- MnBi2O6 (space group P-31m): DFT (PBEsol) (remark: not the ground state) cell volume (Z = 1) 111.8 Å³
- LiPF6 (space group R-3): r²SCAN+rVV10 volume of the unit cell (hexagonal axes) 1872 Å³, number of atoms in the cell 144
- Pt (space group Fm-3m): DFT (PBEsol) cell volume 60.06 Å³, number of atoms in the cell 4
- LiMg3O4Rb (space group Cm): DFT (PBEsol) conventional cell volume 227.8 Å³, number of formula units Z 2
- PbZn3S4 (space group P3m1): DFT (PBEsol) volume of the unit cell 176.9 Å³, number of formula units Z 1
- FeO5SbSr (space group Pbam): DFT (r2SCAN) conventional cell volume 422.4 Å³, number of atoms in the cell 32
- W2SeTe3 (space group P3m1): rev-vdW-DF2 unit cell volume 144.9 Å³, number of formula units Z 1, volume per atom 24.16 Å³
- B3Mo3Ni (space group Cmcm): DFT (r2SCAN) cell volume V 286.7 Å³, number of atoms in the cell 28, volume per atom 10.24 Å³
- CrFeInO4 (space group R3m): DFT (PBE) unit cell volume (hexagonal axes, 21 atoms) 257.0 Å³
- CGePt2Ti2 (space group R3m): rev-vdW-DF2 unit cell volume (hexagonal axes) 291.9 Å³, number of formula units Z 3, volume per atom 16.22 Å³
- Ge4La2PdRh (space group Amm2): DFT (PBEsol) unit cell volume 325.2 Å³, number of formula units Z 2, volume per atom 20.32 Å³
- CaCuF6Ni (space group P4_2nm): r²SCAN+U cell volume (18 atoms) 226.1 Å³
- Ca2Zn3Pb6 (space group Cmcm): DFT (r2SCAN) conventional cell volume (44 atoms) 1185 Å³, volume per atom 26.94 Å³
- Zn3SSe2 (space group Cc): hybrid DFT (HSE06) cell volume V (24 atoms) 529.0 Å³, volume per atom 22.04 Å³
- As2Zr (space group Pnma): DFT (PBE) cell volume (Z = 4) 232.2 Å³
- spinel Cr2HgO4: PBE0 unit cell volume (56 atoms) 651.3 Å³